First-principles data

Within r²SCAN+rVV10, Ba3Sr3Bi2N2 (P63/mmc) (at 300 K) is found to have a 100 × F$_{cubic}$/F$_{harmonic}$ at classical thermal displacements of 16, a % of heat-carrying phonon scattering from 4ph processes of 18 and an off-diagonal contribution to lattice thermal conductivity in percent of 24. Within r²SCAN+rVV10, monoclinic HfZr$_2$S$_6$ (C2/m) (calculated at 300 K) is found to have a 100 × F$_{cubic}$/F$_{harmonic}$ at classical thermal displacements of 17, a % of heat-carrying phonon scattering from 4ph processes of 7 and an off-diagonal contribution to lattice thermal conductivity in percent of 2. monoclinic CaTe$_2$O$_5$ (P2$_1$/c) (calculated at 300 K) was studied in r2SCAN, where its 100 × F$_{cubic}$/F$_{harmonic}$ at classical thermal displacements equals 15, its % of heat-carrying phonon scattering from 4ph processes equals 14 and its off-diagonal contribution to lattice thermal conductivity in percent equals 30. hexagonal Ba$_3$EuRu$_2$O$_9$ (P6$_3$/mmc) (calculated at 300 K) was studied in r2SCAN, where its 100 × F$_{cubic}$/F$_{harmonic}$ at classical thermal displacements equals 18, its % of heat-carrying phonon scattering from 4ph processes equals 17 and its off-diagonal contribution to lattice thermal conductivity in percent equals 33. Bi3Se4Br (C2/m) (at 300 K) was studied in r²SCAN+rVV10, where its 100 × F$_{cubic}$/F$_{harmonic}$ at classical thermal displacements equals 18, its % of heat-carrying phonon scattering from 4ph processes equals 12 and its off-diagonal contribution to lattice thermal conductivity in percent equals 15. orthorhombic Ca$_3$AlSb$_3$ (Pnma) (calculated at 600 K) was studied in r²SCAN+rVV10, where its 100 × F$_{cubic}$/F$_{harmonic}$ at classical thermal displacements equals 29, its % of heat-carrying phonon scattering from 4ph processes equals 10 and its off-diagonal contribution to lattice thermal conductivity in percent equals 19. Within r2SCAN, CrVO4-type InPO$_4$ (calculated at 300 K) is found to have a 100 × F$_{cubic}$/F$_{harmonic}$ at classical thermal displacements of 12, a % of heat-carrying phonon scattering from 4ph processes of 6 and an off-diagonal contribution to lattice thermal conductivity in percent of 2. rhombohedral RbLaSeS (R3m) (calculated at 300 K) was studied in r²SCAN+rVV10, where its 100 × F$_{cubic}$/F$_{harmonic}$ at classical thermal displacements equals 21, its % of heat-carrying phonon scattering from 4ph processes equals 10 and its off-diagonal contribution to lattice thermal conductivity in percent equals 2. tetragonal Sr$_3$GeO$_5$ (P4/ncc) (calculated at 300 K) was studied in r2SCAN, where its 100 × F$_{cubic}$/F$_{harmonic}$ at classical thermal displacements equals 16, its % of heat-carrying phonon scattering from 4ph processes equals 13 and its off-diagonal contribution to lattice thermal conductivity in percent equals 26. orthorhombic Cu$_2$HgSnS$_4$ (Pmn2$_1$) (calculated at 300 K) was studied in r2SCAN, where its 100 × F$_{cubic}$/F$_{harmonic}$ at classical thermal displacements equals 25, its % of heat-carrying phonon scattering from 4ph processes equals 24 and its off-diagonal contribution to lattice thermal conductivity in percent equals 6. Within r²SCAN+rVV10, rhombohedral MgGa$_2$S$_4$ (R-3m) (calculated at 600 K) is found to have a 100 × F$_{cubic}$/F$_{harmonic}$ at classical thermal displacements of 25, a % of heat-carrying phonon scattering from 4ph processes of 16 and an off-diagonal contribution to lattice thermal conductivity in percent of 3. Within r²SCAN+rVV10, rhombohedral Mg$_4$ZnSe$_5$ (R3m) (calculated at 300 K) is found to have a 100 × F$_{cubic}$/F$_{harmonic}$ at classical thermal displacements of 21, a % of heat-carrying phonon scattering from 4ph processes of 16 and an off-diagonal contribution to lattice thermal conductivity in percent of 1.